Formula, Space group, Method, Cell volume [Å³], Number of formula units Z
Ag2SiTe3, No. 9, MACE-MPA-0 (machine-learned potential), 754.1, 4